{"compound": "Ca2TiSi3O10", "space_group": "P-1", "method": "r2SCAN", "ion-clamped dielectric constant": 3.54, "lowest Γ-point optical vibrational wavenumber [cm-1]": 108, "highest Γ-point phonon frequency including LO–TO splitting [cm-1]": 1042, "mean infrared-active phonon frequency [cm-1]": 262}
{"compound": "Na2MgSiS4", "space_group": "C2, No. 5", "method": "r2SCAN", "ion-clamped dielectric constant": 3.73, "lowest Γ-point optical vibrational wavenumber [cm-1]": 75, "highest Γ-point phonon frequency including LO–TO splitting [cm-1]": 566, "mean infrared-active phonon frequency [cm-1]": 102}
{"compound": "Rb2NaLuF6", "space_group": "Fm-3m", "method": "r2SCAN", "ion-clamped dielectric constant": 2.07, "lowest Γ-point optical vibrational wavenumber [cm-1]": -19, "highest Γ-point phonon frequency including LO–TO splitting [cm-1]": 512}
{"compound": "La2GeI2", "space_group": "P-3m1, No. 164", "method": "r2SCAN", "ion-clamped dielectric constant": 10.47}
{"compound": "NaLiMoO4", "space_group": "Imma", "method": "PBEsol", "ion-clamped dielectric constant": 3.17, "lowest Γ-point optical vibrational wavenumber [cm-1]": 85, "highest Γ-point phonon frequency including LO–TO splitting [cm-1]": 912, "in-phase vibration frequency of Li and its periodic replicas [cm-1]": 252}
{"compound": "Sr2O(CO3)", "space_group": "Amm2, No. 38", "method": "r2SCAN", "ion-clamped dielectric constant": 2.96, "lowest Γ-point optical vibrational wavenumber [cm-1]": 51, "highest Γ-point phonon frequency including LO–TO splitting [cm-1]": 1540, "mean infrared-active phonon frequency [cm-1]": 55}
{"compound": "Ra4PtSe3", "space_group": "P4/mmm, No. 123", "method": "r2SCAN", "ion-clamped dielectric constant": 5.83}
{"compound": "Pb3(CN2)S2", "space_group": "C2/m", "method": "r2SCAN", "ion-clamped dielectric constant": 8.60}
{"compound": "Na2TiO3", "space_group": "C2/m, No. 12", "method": "r2SCAN", "ion-clamped dielectric constant": 3.64, "lowest Γ-point optical vibrational wavenumber [cm-1]": 100, "highest Γ-point phonon frequency including LO–TO splitting [cm-1]": 831, "lowest IR-active phonon frequency [cm-1]": 114, "static birefringence": 7.08}
{"compound": "BiTeCl", "space_group": "P21/m", "method": "r2SCAN", "ion-clamped dielectric constant": 7.91}
{"compound": "KGe3NbO9", "space_group": "P-6c2", "method": "r2SCAN", "ion-clamped dielectric constant": 3.13, "lowest Γ-point optical vibrational wavenumber [cm-1]": 63, "highest Γ-point phonon frequency including LO–TO splitting [cm-1]": 972, "mean infrared-active phonon frequency [cm-1]": 151}
{"compound": "RaSbO3", "space_group": "Fm-3m, No. 225", "method": "r2SCAN", "ion-clamped dielectric constant": 6.08}
{"compound": "ScC2N3Te", "space_group": "Pmma", "method": "r2SCAN", "ion-clamped dielectric constant": 4.87}
{"compound": "R-niobium(V) oxide", "method": "r2SCAN", "ion-clamped dielectric constant": 4.71, "wavenumber of the softest optical phonon [cm-1]": 125, "highest Γ-point phonon frequency including LO–TO splitting [cm-1]": 988, "maximum principal refractive index n_max": 2.22, "maximum principal value of the niobium Born effective charge tensor [e]": 7.31}
{"compound": "K2Pb2O3", "space_group": "R-3m, No. 166", "method": "r2SCAN", "ion-clamped dielectric constant": 4.46, "wavenumber of the softest optical phonon [cm-1]": -116, "highest Γ-point phonon frequency including LO–TO splitting [cm-1]": 695}
{"compound": "Na2GeBr4", "space_group": "Fmm2", "method": "r2SCAN", "ion-clamped dielectric constant": 3.77}
{"compound": "ZrTi2S6", "space_group": "R-3, No. 148", "method": "r2SCAN", "ion-clamped dielectric constant": 12.22}
{"compound": "K2BiCuCl6", "space_group": "R3, No. 146", "method": "r2SCAN", "ion-clamped dielectric constant": 3.36}
{"compound": "KAlSiO4", "space_group": "I-4, No. 82", "method": "r2SCAN", "ion-clamped dielectric constant": 2.28, "wavenumber of the softest optical phonon [cm-1]": 95, "highest Γ-point phonon frequency including LO–TO splitting [cm-1]": 1116, "inverse effective dielectric constant (1/ε_∞ − 1/ε_0)": 0.255}
{"compound": "sodium tetrafluoroaluminate (NaAlF4)", "space_group": "P2_1/c, No. 14", "method": "r2SCAN", "ion-clamped dielectric constant": 1.86, "wavenumber of the softest optical phonon [cm-1]": 60, "highest Γ-point phonon frequency including LO–TO splitting [cm-1]": 824, "inverse effective dielectric constant (1/ε_∞ − 1/ε_0)": 0.383}
{"compound": "CsLu(CO3)2", "space_group": "R-3m, No. 166", "method": "HSE06", "ion-clamped dielectric constant": 2.51, "lowest Γ-point optical vibrational wavenumber [cm-1]": 18, "highest Γ-point phonon frequency including LO–TO splitting [cm-1]": 1615}
{"compound": "potassium lutetium tetrafluoride (KLuF4)", "space_group": "Pmma, No. 51", "method": "r2SCAN", "ion-clamped dielectric constant": 2.05, "lowest Γ-point optical vibrational wavenumber [cm-1]": -43, "highest Γ-point phonon frequency including LO–TO splitting [cm-1]": 559}
{"compound": "V4MoO13", "space_group": "Pm", "method": "r2SCAN", "ion-clamped dielectric constant": 5.20, "wavenumber of the softest optical phonon [cm-1]": -58, "highest Γ-point phonon frequency including LO–TO splitting [cm-1]": 1093, "maximum principal refractive index n_max": 2.45, "maximum principal value of the vanadium Born effective charge tensor [e]": 10.19}
{"compound": "titanium oxyfluoride (TiOF2)", "space_group": "C2, No. 5", "method": "r2SCAN", "ion-clamped dielectric constant": 3.67, "wavenumber of the softest optical phonon [cm-1]": 86, "highest Γ-point phonon frequency including LO–TO splitting [cm-1]": 1020, "maximum principal refractive index n_max": 2.15, "maximum principal value of the titanium Born effective charge tensor [e]": 7.45}